r²SCAN gives Ba₂Au₁₂Ga₇ (P3̄, no. 147) a Ba 5d projected DOS at the Fermi level (states/eV per Ba atom) of 0.57, an Au 5d projected DOS at the Fermi level (states/eV per Au atom) of 0.11, a Ga 4s projected DOS at the Fermi level (states/eV per Ga atom) of 0.11 and a Ga 4p projected DOS at the Fermi level (states/eV per Ga atom) of 0.58.
r²SCAN+rVV10 predicts that Ag₅Cl₇ (P1̄, no. 2) has an Ag 4d projected DOS at the Fermi level (states/eV per Ag atom) of 0.31 and a Cl 3p projected DOS at the Fermi level (states/eV per Cl atom) of 0.30.
r²SCAN predicts that PuNi3-type GdFe3 (R-3m) has a Gd 5d projected DOS at the Fermi level (states/eV per Gd atom) of 0.32, a Gd 4f projected DOS at the Fermi level (states/eV per Gd atom) of 0.010 and a Fe 3d projected DOS at the Fermi level (states/eV per Fe atom) of 0.58.
r²SCAN predicts that CaCu₆Ga₄ (P6̄m2, no. 187) has a Ca 3d projected DOS at the Fermi level (states/eV per Ca atom) of 0.50, a Cu 3d projected DOS at the Fermi level (states/eV per Cu atom) of 0.11, a Ga 4s projected DOS at the Fermi level (states/eV per Ga atom) of 0.057 and a Ga 4p projected DOS at the Fermi level (states/eV per Ga atom) of 0.45.
r²SCAN gives Sc2IrAgC (P4/mmm) a Sc 3d projected DOS at the Fermi level (states/eV per Sc atom) of 0.28, an Ir 5d projected DOS at the Fermi level (states/eV per Ir atom) of 0.16, an Ag 4d projected DOS at the Fermi level (states/eV per Ag atom) of 0.026 and a C 2p projected DOS at the Fermi level (states/eV per C atom) of 0.043.
r²SCAN predicts that Y₄Al₃ (P6/mmm, no. 191) has an Y 4d projected DOS at the Fermi level (states/eV per Y atom) of 0.84 and an Al 3p projected DOS at the Fermi level (states/eV per Al atom) of 0.35.
r²SCAN gives CuScZrSe₄ (Imma, no. 74) a Cu 3d projected DOS at the Fermi level (states/eV per Cu atom) of 0.025, a Sc 3d projected DOS at the Fermi level (states/eV per Sc atom) of 0.005, a Zr 4d projected DOS at the Fermi level (states/eV per Zr atom) of 0.013 and a Se 4p projected DOS at the Fermi level (states/eV per Se atom) of 0.014.
r²SCAN predicts that Ba₃BiO₆ (P2₁/c, no. 14) has a Ba 5d projected DOS at the Fermi level (states/eV per Ba atom) of 0.032, a Bi 6s projected DOS at the Fermi level (states/eV per Bi atom) of 0.001, a Bi 6p projected DOS at the Fermi level (states/eV per Bi atom) of 0.003 and an O 2p projected DOS at the Fermi level (states/eV per O atom) of 0.60.